Computed values

Task: estimate the r²SCAN + spin-orbit coupling result for Co8N in Fm-3m.
Answer: orbital moments (spins along a, N) -0.003 μB

Q: What does r2SCAN meta-GGA give for Ti3MoCu2 in P4/mmm?
A: The formation energy is -0.09 eV/atom.

Q: What does HSE06 hybrid DFT give for Be2CdZn2Se5 in I-4m2?
A: The computed smallest direct gap is 2.586 eV.

Task: estimate the r2SCAN meta-GGA result for Sc3Pt2Zn3 in P-62m.
Answer: reflectance (450 nm) 52 %, reflectance (550 nm) 59 %, reflectance (633 nm) 55 % and reflectance (650 nm) 57 %

Q: What does DFT-LDA give for Pt4AlGa3Ge4 in P-43m?
A: The density of states within about 0.4 eV of the Fermi level is 0.313 states/eV per atom.

Q: What does r2SCAN meta-GGA give for Sc2Mg in Cmcm?
A: The site moments (Mg) is 0.05 μB.

Task: estimate the r2SCAN meta-GGA result for a (11-20)-oriented film of gadolinium sesquioxide (Gd2O3) (about 7 Å thick).
Answer: magnetic moment 2.80 μB/atom

Q: What does TM give for Ca3ZnAl3Cd2 in P-62m?
A: The density of states within about 0.2 eV of the Fermi level is 0.400 states/eV per atom.